* RbSbTe₂ (#166): r²SCAN (remark: doubtful) hole mass (harmonic mean over directions) 0.966 m_e
* KAgBr2 (P4/nmm): mBEEF hole mass (harmonic mean over directions) 1.140 m_e
* ordered BeCd₀.₂₅Zn₀.₇₅Se₂ (#156): PBEsol+D3(BJ) hole mass (harmonic mean over directions) 0.510 m_e
* Ag₂Se (#224): TM hole mass (harmonic mean over directions) 0.720 m_e; vs experiment: Ag2Se (P212121): hole mass = 0.54 m_e